First-principles data

## MgAg6Zn5 in Cmmm, orthorhombic
r²SCAN results
ε2 at 3 eV excluding the intraband (Drude) term: 11
ε2 at 5 eV excluding the intraband (Drude) term: 2.9

## MgPdAl3 in Pnma
r²SCAN results
ε2 at 0.5 eV excluding the intraband (Drude) term: 77
ε2 at 0.75 eV excluding the intraband (Drude) term: 89
ε2 at 1 eV excluding the intraband (Drude) term: 59
ε2 at 1.25 eV excluding the intraband (Drude) term: 42
ε2 at 1.5 eV excluding the intraband (Drude) term: 33
ε2 at 2 eV excluding the intraband (Drude) term: 28